Calculated properties

r2SCAN+U run on Ca2MnRuO6 (space group P2_1/c, No. 14) finished: formation energy relative to the convex hull = 0.0 meV atom⁻¹, N(E_F) = 0.12 per eV per atom, bare Sommerfeld coefficient = 2.9 mJ/(mol K²), mass per unit volume = 4.96 g cm⁻³